{"compound": "OsPb2SrO6", "space_group": "P21/c", "method": "HSE06", "calculated Eg (direct) [eV]": 0.52}
{"compound": "MgBeGe2P4", "space_group": "I-4", "method": "HSE06", "volume [Å3/atom]": 19.7}